First-principles data

Compound  Space group  Method  Remark  ΔE relative to the P4̄m2 configuration [meV atom⁻¹]
orthorhombic Mn₂IrCo₂PdAl₂  Imma  DFT-r2SCAN  doubtful: it includes the strain energy of another functional's geometry  38.66